Computed values

C14H12Br2N2Pb in No. 15
functional: r²SCAN+rVV10
unit cell volume: 1476 Å³
number of formula units Z: 4
volume per atom: 11.90 Å³

InHf4N2S in No. 187
functional: r²SCAN
unit cell volume: 124.2 Å³
number of formula units Z: 1

LaY2ScBi4 in No. 10
functional: r²SCAN+rVV10
unit cell volume (8 atoms): 251.7 Å³
volume per atom: 31.46 Å³

PdZrP2 in No. 129
functional: r²SCAN
unit cell volume (8 atoms): 127.9 Å³
volume per atom: 15.99 Å³